Simulation summary

When trigonal NbTi2SiC4 [P3m1, no. 156] is calculated with optB88-vdW, the near-Fermi-level density of states (DOS, window half-width ≈ 0.2 eV) is 0.445 states/eV per atom. When monoclinic Tl3Ho2ScS6 [C2/m, no. 12] is calculated with r2SCAN+rVV10, the electron effective mass along a direction 9° from the reciprocal axis c* is 0.81 m_e, the electron effective mass along a direction 9° from [100] is 1.0 m_e and the conduction-band effective mass along b is 1.1 m_e. We ran DFT-r2SCAN on tetragonal YZnSn2 [P4/nmm, no. 129] and found that its Vzz at the Y nucleus is 0.62 ×10²¹ V/m², its asymmetry parameter of the electric field gradient at Y is 0.00, its Vzz at the Zn nucleus is -1.56 ×10²¹ V/m², its asymmetry parameter of the electric field gradient at Zn is 0.00, its magnitude of the Zn quadrupole coupling constant is 4.60 MHz and its frequency of the uppermost Zn NQR line is 1.38 MHz. We ran DFT-r2SCAN on URu6P4 [P-6m2] and found that its ρ × λ (worst axis) is 30.1 ×10⁻¹⁶ Ω m² and its transport spin polarization is -37 %. When C8H13NO5S [Cmc21] is calculated with DFT-HSE06, the computed bandgap energy is 4.88 eV. When the point defect Ag_Mg (13-fold site) in rhombohedral Mg2Hf2Pt3 [R3m, no. 160] (substitution level 1/8) is calculated with r2SCAN+SOC (remark: doubtful), the near-Fermi-level density of states (DOS, window half-width ≈ 0.4 eV) is 0.347 states/eV per atom. When the point defect O_i^0 in orthorhombic HfNb2B4 [Immm, no. 71] (35-atom supercell, elemental reference states) is calculated with AM05 (remark: doubtful: it includes the strain energy of another functional's geometry), the ΔEf is -0.10 eV. We ran DFT-PBEsol on hexagonal BaSn3O4 [P-62c, no. 190] and found that its V/N is 18.8 Å3/atom.